Simulation summary

HfNbC<sub>2</sub> [P6<sub>3</sub>/mmc]; r2SCAN; unit cell volume (16 atoms): 192.0 Å³
AgCoMnF<sub>6</sub> [P321]; PBE+U; unit cell volume: 356.4 Å³; number of atoms in the cell: 27
Sr2TiRuO6 [P4/mmm]; PBE; unit cell volume (10 atoms): 122.4 Å³
La<sub>6</sub>VN [I4mm]; r2SCAN; unit cell volume (32 atoms): 1017 Å³
MgTi<sub>2</sub>O<sub>2</sub>(PO<sub>4</sub>)<sub>2</sub> [P2<sub>1</sub>/c]; r2SCAN; unit cell volume: 347.4 Å³; number of formula units Z: 2
CuTeBr [Fddd]; PBE+D3(BJ); unit cell volume: 2518 Å³; number of formula units Z: 32
HfRu<sub>2</sub>P<sub>2</sub> [I4/mmm]; LDA; unit cell volume (10 atoms): 140.3 Å³
ZnCdSn<sub>2</sub>O<sub>6</sub> [R32]; PBEsol+U; unit cell volume (hexagonal axes): 354.8 Å³; number of formula units Z: 3; volume per atom: 11.83 Å³
TiNiIn<sub>5</sub> [P4/mmm]; PBEsol; unit cell volume: 139.5 Å³; number of atoms in the cell: 7
La<sub>4</sub>AgAl<sub>3</sub> [P4/mmm]; r2SCAN; unit cell volume: 221.2 Å³; number of formula units Z: 1; volume per atom: 27.65 Å³
Cs<sub>3</sub>BiF<sub>6</sub> [Pm-3n]; r2SCAN; unit cell volume (20 atoms): 599.6 Å³
Cs<sub>2</sub>SrMgBr<sub>6</sub> [Fm-3m]; r2SCAN; unit cell volume: 1448 Å³; number of formula units Z: 4